{"formula": "CaCu₂F₉", "sg": "P321", "case": "(01-11) slab, terminated by a half layer of F, with F and F beneath, from the bulk band edges", "xc": "hybrid DFT (HSE06)", "remark": "The work function lies outside the usual range, so it may be wrong; The electron affinity lies outside the usual range, so it may be wrong", "surface ionization potential [eV]": 9.71}
{"formula": "C₁₀H₈N₆Se₂Zn", "sg": "Cmce", "case": "(130) slab, H-terminated, with H (out of HSe), C (out of C₄H₂N), C, CH (out of C₄H₂N), H, N, HSe, C₃HN (out of C₄H₂N), N, C, C₂H₂N (out of C₄H₂N), H, N, Zn, N and HSe beneath, from the bulk band edges", "xc": "r2SCAN+rVV10", "surface ionization potential [eV]": 5.56}
{"formula": "V₂Fe₃Ge₂", "sg": "R3m", "case": "(01-15) slab, Ge-terminated, with Fe and V beneath, from the bulk band edges", "xc": "DFT (r2SCAN)", "surface ionization potential [eV]": 4.86}
{"formula": "harmunite (CaFe₂O₄)", "case": "(100) slab, Ca-terminated, with O beneath, from the bulk band edges", "xc": "r2SCAN+U", "surface ionization potential [eV]": 4.52}
{"formula": "NaPTeO₅", "sg": "P-1", "case": "(100) slab, TeO₂-terminated, with O beneath, from the bulk band edges", "xc": "DFT (r2SCAN)", "surface ionization potential [eV]": 6.46}
{"formula": "orthorhombic perovskite GdGaO₃", "case": "(100) slab, terminated by 2 O, with Gd beneath, from the bulk band edges", "xc": "DFT (r2SCAN)", "surface ionization potential [eV]": 6.95}
{"formula": "Ca2SiF8", "sg": "C2/m", "case": "(110) surface, ending in F over Ca, from the bulk band edges", "xc": "hybrid DFT (HSE06)", "surface ionization potential [eV]": 8.71}
{"formula": "SrMn(SeO₃)₂", "sg": "P2₁/c", "case": "(011) slab, O-terminated, with Mn beneath, from the bulk band edges", "xc": "hybrid DFT (HSE06)", "surface ionization potential [eV]": 6.39}
{"formula": "V₂SiO₄", "sg": "Fd-3m", "case": "(100) slab", "xc": "r2SCAN+U", "surface ionization potential [eV]": 4.49}
{"formula": "C₁₄H₁₈O₁₂S₂Zn", "sg": "P-1", "case": "(021) slab, O-terminated, with 3 H beneath, from the bulk band edges", "xc": "r2SCAN+rVV10", "surface ionization potential [eV]": 6.23}
{"formula": "GaAl₇O₁₂", "sg": "R-3", "case": "(10-11) slab, terminated by 4 O, with 4 Al beneath, from the bulk band edges", "xc": "DFT (r2SCAN)", "surface ionization potential [eV]": 7.29}
{"formula": "Ge4Si5O18", "sg": "C2", "case": "(001) surface", "xc": "DFT (r2SCAN)", "surface ionization potential [eV]": 8.88}
{"formula": "cubic perovskite KNiF₃", "case": "(110) slab, terminated by a half layer of F, with KNiF beneath, from the bulk band edges", "xc": "hybrid DFT (HSE06)", "surface ionization potential [eV]": 8.77}
{"formula": "Cd₂Zn₂S₃Te", "sg": "R3m", "case": "(11-20) slab, thickness t = 6.1 Å", "xc": "DFT (r2SCAN)", "surface ionization potential [eV]": 5.93}
{"formula": "C₁₂H₂₄MgO₂", "sg": "P-1", "case": "(111) slab, terminated by H (out of H₆C₃), with H, H₂C (out of H₈C₅), H₆C₄ (out of H₈C₅), H, H₅C₃ (out of H₆C₃) and HO beneath, from the bulk band edges", "xc": "hybrid DFT (HSE06)", "surface ionization potential [eV]": 4.27}
{"formula": "Ca₂NbMoO₆", "sg": "C2/m", "case": "(100) slab, Ca₂O₂-terminated, with 2 O beneath, from the bulk band edges", "xc": "r2SCAN+U", "surface ionization potential [eV]": 3.04}
{"formula": "KTlI₂", "sg": "R-3m", "case": "(11-20) slab, thickness t = 4.9 Å", "xc": "HSEsol", "surface ionization potential [eV]": 6.07}
{"formula": "Ca₃Ge₂As₄", "sg": "P2₁/c", "case": "(010) slab, Ca₂As₂-terminated, with Ge beneath, from the bulk band edges", "xc": "hybrid DFT (HSE06)", "surface ionization potential [eV]": 4.55}
{"formula": "C₈H₁₂MnN₁₀O₂", "sg": "Cc", "case": "(010) slab, H-terminated, with H, 2 H, C₂N (out of C₂ON₃), N, H, C, CN, H, ON₂ (out of C₂ON₃) and H beneath, from the bulk band edges", "xc": "r2SCAN+rVV10", "surface ionization potential [eV]": 4.44}
{"formula": "LiYMo2O8", "sg": "P-1", "case": "(001) surface", "xc": "DFT (r2SCAN)", "surface ionization potential [eV]": 8.01}
{"formula": "CaBiS₂F", "sg": "P4/nmm", "case": "(112) slab, CaS-terminated, with Bi beneath, from the bulk band edges", "xc": "r2SCAN+rVV10", "surface ionization potential [eV]": 4.74}
{"formula": "LaAgO₂", "sg": "P6₃/mmc", "case": "(11-20) slab, LaAgO₂-terminated, with LaAgO₂ beneath, from the bulk band edges", "xc": "DFT (r2SCAN)", "surface ionization potential [eV]": 4.71}
{"formula": "ScInO3", "sg": "R-3", "case": "(01-12) surface, ending in 2 O over ScIn, from the bulk band edges", "xc": "hybrid DFT (HSE06)", "surface ionization potential [eV]": 6.89}
{"formula": "MgGe2O5", "sg": "C2/c", "case": "(100) surface, ending in O over O and MgGe2O, from the bulk band edges", "xc": "DFT (r2SCAN)", "surface ionization potential [eV]": 7.53}